Calculated properties

r2SCAN+rVV10 predicts that glassy Si0.72Ca0.17Y0.11OxNy (N/(N+O) = 0.2) (remark: a learned potential made the glass) has a mean Born charge (Ca) of 2.42 e, a mean Born charge (N) of -2.16 e, a mean Born charge (O) of -1.85 e, a mean Born charge (Si) of 3.16 e and a mean Born charge (Y) of 3.56 e.
TM gives triclinic In4Co3FeTi8 (space group P1, no. 1) a density of states within about 0.4 eV of the Fermi level of 0.867 states/eV per atom.